First-principles data

Task: estimate the DFT-LDA result for hexagonal NbB4 [#194].
Answer: E_f -0.2 eV per atom

Task: estimate the r2SCAN+rVV10 with HSE06 band edges result for a Ti3InN(100) contact on MgAl2O4(100) (remark: this method failed a lab check: a barrier's change between two metals on one substrate).
Answer: Schottky barrier height for electrons 3.81 eV and Schottky barrier height for holes 3.46 eV

Q: What does r2SCAN shifted to the HSE06 gap with spin–orbit coupling give for Na2AcScTe4 [P2/m]?
A: The calculated excess of the optical onset over the energy gap is 0.59 eV, the direct absorption edge (α = 10 μm⁻¹) is 2.37 eV, the direct-transition absorption coefficient α(589 nm) is 0.80 per μm and the theoretical maximum power conversion efficiency of a 0.5 μm thick solar cell from direct absorption is 17.2 %.

Q: What does PET-OMat-S (machine-learned potential) give for tetragonal Nb2FeNiSn2 [#122]?
A: The minimum optical phonon frequency ω_min at the Γ point (imaginary modes negative) is 89.77 cm⁻¹.